DFT results

| compound | space group | method | cell volume V (hexagonal axes, 156 atoms) [Å³] |
|---|---|---|---|
| rhombohedral Co4Cu13Mg3O26Pt3Rh3 | R3, no. 146 | r2SCAN+U | 1733 |